DFT results

- Ni2Sc3Si3 (Cmcm): r²SCAN vibrational entropy (50 K) 8.8 J/(mol K), vibrational entropy (100 K) 47.2 J/(mol K), vibrational entropy (200 K) 134.4 J/(mol K), vibrational entropy (298 K) 201.6 J/(mol K), vibrational entropy (600 K) 332.8 J/(mol K), vibrational entropy (1000 K) 432.8 J/(mol K)
- Be2ZnTe3 (Cmc21): r2SCAN, quasi-harmonic to first order, at constant pressure, with the electrons' part, if any heat capacity at constant pressure at 300 K by r2SCAN 133.2 J/(mol K)
- Rh4SnAs3 (Imm2): r²SCAN energy above hull 49 meV/atom, cohesive energy 4.72 eV/atom, states at Fermi level 0.36 per eV per atom, unenhanced Sommerfeld coefficient 6.72 mJ/(mol K²), density 9.52 g/cm³, formation energy with spin-orbit coupling -0.510 eV/atom
- HfTa2AlC2 (P63/mmc): PBEsol+DMFT at 600 K with a fixed double counting magnetic ions' share of the states at the poorer edge of the gap by DMFT, taken as 0 if there is no gap or a wide band sets it 0.00 %, electronic heat capacity coefficient by DMFT 3.78 mJ/(mol K²)
- AlZn2Sc (Amm2): r²SCAN energy above hull 48 meV/atom, cohesive energy 3.00 eV/atom, states at Fermi level 0.50 per eV per atom, unenhanced Sommerfeld coefficient 4.72 mJ/(mol K²), density 5.13 g/cm³
- AgOs4Zr5 (P4/mmm): r²SCAN energy above hull 25 meV/atom, cohesive energy 6.88 eV/atom, states at Fermi level 0.40 per eV per atom, unenhanced Sommerfeld coefficient 9.5 mJ/(mol K²), density 12.17 g/cm³, formation energy with spin-orbit coupling -0.491 eV/atom
- Zn2Ag4MgBa (R-3m): r²SCAN energy above hull 107 meV/atom, cohesive energy 2.39 eV/atom, states at Fermi level 0.44 per eV per atom, unenhanced Sommerfeld coefficient 8.24 mJ/(mol K²), density 6.98 g/cm³
- TiRu4O8 (C2/m): PBEsol+DMFT electronic heat capacity coefficient γ 25.55 mJ/(mol K²)
- AlCuCaGe2 (I-4m2): r²SCAN energy above hull 68 meV/atom, cohesive energy 3.85 eV/atom, states at Fermi level 0.35 per eV per atom, unenhanced Sommerfeld coefficient 4.20 mJ/(mol K²), density 4.96 g/cm³
- Sn2Ni2La (I4/mmm): r²SCAN energy above hull 49 meV/atom, cohesive energy 4.48 eV/atom, states at Fermi level 0.75 per eV per atom, unenhanced Sommerfeld coefficient 8.85 mJ/(mol K²), density 7.88 g/cm³, formation energy with spin-orbit coupling -0.530 eV/atom
- Ir3NiCa2 (R-3m): r²SCAN energy above hull 4 meV/atom, cohesive energy 5.51 eV/atom, states at Fermi level 0.56 per eV per atom, unenhanced Sommerfeld coefficient 7.92 mJ/(mol K²), density 11.62 g/cm³, formation energy with spin-orbit coupling -0.480 eV/atom
- MnHf4 (Ibam), -1% biaxial strain in the (001) plane: PBEsol+DMFT electronic heat capacity coefficient γ 18.085 mJ/(mol K²)
- Sn3CuPt4La2 (P-4m2): r²SCAN energy above hull 54 meV/atom, cohesive energy 5.30 eV/atom, states at Fermi level 0.47 per eV per atom, unenhanced Sommerfeld coefficient 11.1 mJ/(mol K²), density 11.27 g/cm³, formation energy with spin-orbit coupling -0.850 eV/atom
- Cu4TiTe4 (I-42m): r²SCAN vibrational entropy (50 K) 51.3 J/(mol K), vibrational entropy (100 K) 138.6 J/(mol K), vibrational entropy (200 K) 268.2 J/(mol K), vibrational entropy (298 K) 351.9 J/(mol K), vibrational entropy (600 K) 504.9 J/(mol K), vibrational entropy (1000 K) 619.2 J/(mol K)
- Co3Si (Cmcm): PBEsol+DMFT electronic heat capacity coefficient γ 48.16 mJ/(mol K²)
- RhAl3 (P63/mmc): PBEsol+DMFT electronic heat capacity coefficient γ 1.692 mJ/(mol K²)